Simulation summary

r2SCAN+rVV10 run on PtC6N4H12Cl2 (P-1) finished: cell volume = 266.0 Å³, number of formula units Z = 1
DFT (LDA) run on ScInO3 (R-3) finished: unit cell volume (hexagonal axes, Z = 6) = 353.3 Å³
DFT-r2SCAN run on YCuSe2 (P3m1) finished: cell volume = 92.24 Å³, number of formula units Z = 1, volume per atom = 23.06 Å³
DFT-r2SCAN run on Nb3Rh (Cmcm) finished: unit-cell volume = 268.3 Å³, number of formula units Z = 4